Simulation summary

compound & symmetry & system & theory & remark & change of net moment [μB] \\
\hline
La$_2$Ni$_2$O$_5$ & C2/c & neutral point defect $\mathrm{V_{La}}$, μ_La at the La-rich limit & r2SCAN+U & - & 1 \\
MoO$_5$Y$_2$ & Pnma & neutral point defect $\mathrm{V_{O}}$, 4c site (0.0, 0.25, 0.93), under O-rich conditions & r2SCAN+U & - & 2 \\
BiFS$_2$Sr & P4/nmm & neutral point defect $\mathrm{V_{Sr}}$, μ_Sr at the Sr-rich limit & r2SCAN+rVV10 & ends as another defect, in which one Bi atom has moved into the empty site & 0.0 \\
BaHI & P4/nmm & neutral point defect $\mathrm{V_{Ba}}$, μ_Ba at the Ba-rich limit & r2SCAN+rVV10 & - & 0.0 \\
O$_3$V$_2$ & Iba2 & neutral point defect $\mathrm{v_{O}}$, 8c site (0.09, 0.11, 0.15), under O-rich conditions & r2SCAN+U & - & 0.0 \\
O$_2$Si & P6$_2$22 & neutral point defect $\mathrm{V_{Si}}$, μ_Si at the Si-rich limit & DFT (r2SCAN) & - & 0.0 \\
BaPdS$_2$ & Cmcm & neutral point defect $\mathrm{V_{Pd}}$, μ_Pd at the Pd-rich limit & r2SCAN+rVV10 & - & 0.0 \\
Al$_2$NiO$_4$ & P4$_1$22 & neutral point defect $\mathrm{V_{Ni}}$, μ_Ni at the Ni-rich limit & r2SCAN+U & - & 2 \\
langasite Ba$_3$Fe$_3$NbO$_{14}$Si$_2$ & - & neutral point defect $\mathrm{V_{Nb}}$, μ_Nb at the Nb-rich limit & r2SCAN+U & - & -1 \\